Calculated properties

- cubic CaPt4Ge12 in Im-3: r2SCAN magnetic moment 0.00 μB per formula unit